First-principles data

Q: What does r2SCAN+U+rVV10 give for Ba1 Cl8 Fe2 K1 (#2)?
A: The first-neighbor distance r(Fe–Cl) is 2.25 angstrom, the first-neighbor distance r(K–Cl) is 3.14 angstrom and the first-neighbor distance r(Ba–Cl) is 3.15 angstrom.

Task: estimate the r2SCAN+rVV10 result for Cl5 Cs1 Tl4 (#71).
Answer: first-neighbor distance r(Tl–Cl) 3.13 angstrom and first-neighbor distance r(Cs–Cl) 3.24 angstrom

Q: What does r2SCAN+rVV10 give for C₈H₁₂N₈O₅ (#2)?
A: The first-neighbor distance r(H–O) is 0.97 angstrom, the first-neighbor distance r(H–N) is 1.01 angstrom, the first-neighbor distance r(C–H) is 1.08 angstrom, the first-neighbor distance r(C–O) is 1.23 angstrom, the first-neighbor distance r(C–N) is 1.32 angstrom and the nearest-neighbour C–C distance is 1.35 angstrom.

Task: estimate the r²SCAN result for Ca2 Si5 Sr2 Zn3 (#187).
Answer: nearest-neighbour Si–Si distance 2.42 angstrom, first-neighbor distance r(Zn–Si) 2.42 angstrom, first-neighbor distance r(Ca–Si) 3.18 angstrom and first-neighbor distance r(Sr–Zn) 3.32 angstrom

Task: estimate the r²SCAN result for IrZn2Ga (P63/mmc).
Answer: first-neighbor distance r(Ir–Ga) 2.43 angstrom and first-neighbor distance r(Ir–Zn) 2.60 angstrom

Task: estimate the r²SCAN result for H6 Li1 Na1 Zn2 (#15).
Answer: first-neighbor distance r(Zn–H) 1.60 angstrom, first-neighbor distance r(Li–H) 1.89 angstrom and first-neighbor distance r(Na–H) 2.18 angstrom

Q: What does r2SCAN+rVV10 give for C10H14Cl6Ga2S2 (C2/c)?
A: The first-neighbor distance r(C–H) is 1.08 angstrom, the nearest-neighbour C–C distance is 1.39 angstrom, the first-neighbor distance r(C–S) is 1.80 angstrom and the first-neighbor distance r(Ga–Cl) is 2.16 angstrom.

Q: What does r2SCAN+rVV10 give for SrIn3Bi2 (C2/m)?
A: The first-neighbor distance r(In–Bi) is 2.99 angstrom, the nearest-neighbour In–In distance is 3.15 angstrom and the first-neighbor distance r(Sr–Bi) is 3.44 angstrom.

Q: What does r2SCAN+U+rVV10 give for Br4 Ni1 Rb1 Tl1 (#11)?
A: The first-neighbor distance r(Ni–Br) is 2.38 angstrom, the first-neighbor distance r(Tl–Br) is 3.33 angstrom and the first-neighbor distance r(Rb–Br) is 3.40 angstrom.

Task: estimate the r²SCAN result for Cr5 Ga1 Se8 (#216).
Answer: first-neighbor distance r(Ga–Se) 2.46 angstrom and first-neighbor distance r(Cr–Se) 2.48 angstrom

Q: What does r²SCAN give for Fe2IrSi (P4mm)?
A: The nearest-neighbour Fe–Fe distance is 2.43 angstrom, the first-neighbor distance r(Fe–Si) is 2.43 angstrom and the first-neighbor distance r(Ir–Si) is 2.51 angstrom.

Q: What does r²SCAN give for As1 Ru1 Zr1 (#62)?
A: The first-neighbor distance r(Ru–As) is 2.48 angstrom and the first-neighbor distance r(Zr–As) is 2.82 angstrom.

Q: What does r²SCAN give for P2 S6 Tl2 (#71)?
A: The first-neighbor distance r(P–S) is 1.98 angstrom and the first-neighbor distance r(Tl–S) is 3.36 angstrom.

Task: estimate the r2SCAN+rVV10 result for Rb2 Sn2 Sr1 Te4 (#12).
Answer: first-neighbor distance r(Sn–Te) 2.84 angstrom, first-neighbor distance r(Sr–Te) 3.30 angstrom and first-neighbor distance r(Rb–Te) 3.64 angstrom

Task: estimate the r2SCAN+rVV10 result for MnCr2Te4 (Fd-3m).
Answer: first-neighbor distance r(Mn–Te) 2.68 angstrom and first-neighbor distance r(Cr–Te) 2.75 angstrom

Task: estimate the r²SCAN result for La4ZnGa3 (I4/mmm).
Answer: first-neighbor distance r(La–Ga) 3.25 angstrom and first-neighbor distance r(La–Zn) 3.27 angstrom